According to r2SCAN+rVV10, monoclinic InMoN2 (C2/m, no. 12) has a unit cell volume of 1195 Å³ and a number of atoms in the cell of 96.
At the LDA level, MnP-type IrSi (Pnma) shows a unit cell volume (8 atoms) of 111.4 Å³ and a volume per atom of 13.92 Å³.
At the PET-MAD-S 1.6+D3(BJ) (machine-learned potential) level, monoclinic BeZnSe2 (Cm, no. 8) shows a unit cell volume of 310.9 Å³ and a number of atoms in the cell of 16.
At the HSE06 level, Sc5CuSe2S6 (R3m) shows a unit cell volume (hexagonal axes) of 922.6 Å³, a number of formula units Z of 3 and a volume per atom of 21.97 Å³.